Co2NI in P3m1 by DFT (PBE) (remark: doubtful) -> volume of the unit cell 62.87 Å³, number of atoms in the cell 4
RuRhAl2 in Pm by PET-MAD-S 1.6 (machine-learned potential) -> volume of the unit cell 159.1 Å³, number of formula units Z 3